First-principles data

r2SCAN+rVV10 gives the PdS2/MoSe2 vdW heterojunction a binding energy of 16.58 meV/Å², a spacing of 3.285 Å and an interface dipole of -0.029 eV. r2SCAN+rVV10 predicts that the HfS2/MoTe2 vdW heterojunction has a binding energy of 15.7 meV/Å², a spacing of 3.59 Å and an interface dipole of 0.157 eV. r2SCAN+rVV10 predicts that MoTeS on HfSeS has a binding energy of 15.47 meV/Å², a spacing of 3.334 Å and an interface dipole of 0.028 eV. r2SCAN+rVV10 predicts that Mo0.75W0.25Te2 on WSeS has a binding energy of 17.5 meV/Å², a spacing of 3.63 Å and an interface dipole of -0.0891 eV. r2SCAN+rVV10 gives HfNI on phosphorene a binding energy of 17.04 meV/Å², a spacing of 3.644 Å and an interface dipole of -0.126 eV.